| Compound | Symmetry | System | Functional | Conductivity mass with 10²⁰ electrons per cm³ at 300 K [mₑ] | Peak power factor with electrons at 300 K for 10 fs [μW/(cm K²)] | Peak power factor with electrons at 300 K for 10 fs along the best axis [μW/(cm K²)] | Conductivity mass with 10²⁰ holes per cm³ at 300 K [mₑ] | Peak power factor with holes at 300 K for 10 fs [μW/(cm K²)] | Peak power factor with holes at 300 K for 10 fs along the best axis [μW/(cm K²)] |
|---|---|---|---|---|---|---|---|---|---|
| PtSiS | P213 | temperature: 300, doping: 20 | r2SCAN with spin-orbit coupling | 1.50 | 32.6 | 32.6 | 0.40 | 24.2 | 24.2 |